r²SCAN predicts that NiZr7Te14 (P-3) has a density of 6.34 g/cc, a cohesive energy of 4.45 eV atom⁻¹ and a DOS at the Fermi level of 0.37 per eV per atom.
r²SCAN gives TiNbCrMn (F-43m) a formation energy of 0.04 eV atom⁻¹.
r²SCAN gives Hf3Ge3N8 (R-3m) a conduction-band effective mass of 0.51 m₀.
r²SCAN gives Ca4BiPO (I4mm) an energy separation ΔE to the next valence band of 0.00 eV.
r2SCAN with HSE06 band edges predicts that a Ge vacancy defect (v_Ge) in Li2CaGeO4 (I-42m) (remark: further charges may be stable) has an unpaired electron count at charge +3 of 1, an unpaired electron count at charge +2 of 0.00, an unpaired electron count at charge +1 of 1, an unpaired electron count at charge 0 of 0.00, an unpaired electron count at charge -3 of 1 and an unpaired electron count at charge -4 of 0.00.
r²SCAN gives Er2Si2O7 (C2/m) a bulk modulus (K) of 154 GPa.
r2SCAN+U+rVV10 gives V3O7 (Pmmn) a Curie point Tc of 3.5 K, a magnetic transition temperature from mean-field theory (MFT) of 5.1 K, a Curie–Weiss θ of 5.1 K, a spin wave (SW) bandwidth WSW of 5.8 meV, a magnon stiffness of 11 meV Å² and an exchange stiffness constant of 0.04 pJ/m. When V3O7 (C2/c) is measured, the Curie-Weiss temperature is 4 K.
r2SCAN+U gives Tl2PbNp3O12 (C2/m) a Js of 0.038 T.
r2SCAN+rVV10 predicts that K2TeI2Cl4 (I4/m) has a conduction-band effective mass of 0.76 m₀.
r²SCAN gives NaPdPS4 (I4/mcm) a minimum P–S interatomic distance of 2.05 Å, a minimum Pd–S interatomic distance of 2.34 Å and a minimum Na–S interatomic distance of 3.10 Å.
r2SCAN+rVV10 predicts that InSn2Bi (R3m) has a L* of 90, an a* value of 1, a b* (CIELAB color) of 1 and a C* value in CIELAB color space of 2.
r²SCAN predicts that La2FeZnN (P4/mmm) has a mean La Bader volume of 23.3 Å^3, a mean Fe Bader volume of 17.8 Å^3, a mean Zn Bader volume of 26.9 Å^3 and a mean N Bader volume of 12.9 Å^3.
r²SCAN gives K2CuP2O7 (P-421m) a hole eff. mass (ab plane) of 2.4 m₀.
HSE06 gives a neutral Bi vacancy defect (v_Bi) (6-fold site) in Bi5S8 (F-43m) (26-atom cell) a density of electronic states g(E) within roughly 0.4 eV on either side of the Fermi level of 0.421 states/eV per atom.
r²SCAN predicts that Pb2(BO3)Br (P321) has an average LO phonon energy of 29 meV.
r2SCAN+rVV10 gives La2AsICl (P3m1) a minimum La–Cl interatomic distance of 2.95 Å, a minimum La–As interatomic distance of 3.01 Å and a minimum La–I interatomic distance of 3.28 Å.
r²SCAN predicts that Hf5RuZn4 (P4/mmm) has a ⟨q_Bader⟩(Hf) of 1.20 e, a ⟨q_Bader⟩(Ru) of -1.75 e and a ⟨q_Bader⟩(Zn) of -1.07 e.
r²SCAN predicts that Mg6InBi (P4/mmm) has a minimum Mg–In interatomic distance of 3.11 Å, a distance between nearest magnesium atoms of 3.11 Å and a minimum Mg–Bi interatomic distance of 3.18 Å.
r²SCAN gives Sc6Sb2P (P-62m) a g(EF) of 0.71 per eV per atom.
r²SCAN gives barytocalcite Ba0.5Ca0.5CO3 (at 300 K) a ρc_v of 2.02 MJ/(m³ K).
r²SCAN predicts that YSc3Pt4 (P4/mmm) has a λ_dip (reflectance) of 420 nm and a reflectance at the dip of 17 %.
r2SCAN shifted to the HSE06 gap predicts that AgBiOTe (P4/nmm) has a computed absorption edge offset above Eg of 0.54 eV, a direct absorption onset at α = 10 μm⁻¹ of 1.75 eV, an absorption coefficient at 589 nm from direct transitions of 24 per μm and an ideal solar cell efficiency for a 0.5 μm thick absorber with direct absorption only of 12.7 %.
r²SCAN predicts that Ir2Al9 (P21/c) has a vib. free energy (50 K) of 43 meV per atom, a vib. free energy (100 K) of 41 meV per atom, a vib. free energy (200 K) of 28 meV per atom, a vib. free energy (298 K) of 5 meV per atom, a vib. free energy (600 K) of -105 meV per atom and a vib. free energy (1000 K) of -310 meV per atom.
r²SCAN gives Mn5Al (C2/m) a normalized volume derivative of the magnetic moment, (V/M)(dM/dV) of 0.87 and a bulk modulus (K) of 72.1 GPa.